Computed values

TiP-type HfP [No. 194] by r2SCAN => volume of the unit cell (Z = 4) 143.7 Å³
V4Co5Pd [Cm] by PET-OMat-S (machine-learned potential) => conventional cell volume 481.2 Å³, number of atoms in the cell 40
tetragonal SnPt2Sc2Te [No. 115] by optB86b-vdW => cell volume (Z = 1) 129.4 Å³
rhombohedral AlNi4Si3 [No. 146] by r2SCAN => cell volume (hexagonal axes) 270.2 Å³, number of atoms in the cell 24